DFT results

* Hg1 Mg1 Te2 (P4/mmm, tetragonal): DFT (PBEsol) unit cell volume 106.6 Å³, number of formula units Z 1
* Lu1 O6 Sb1 Zr1 (P312, trigonal): vdW-DF2 unit cell volume (Z = 1) 124.9 Å³, volume per atom 13.88 Å³
* Pt3Al7 (Im-3m): PET-MAD-S 1.6 (machine-learned potential) unit cell volume (Z = 4) 677.8 Å³
* Co13 La6 Sb1 (I4/mcm, tetragonal): r2SCAN meta-GGA unit cell volume (Z = 4) 1516 Å³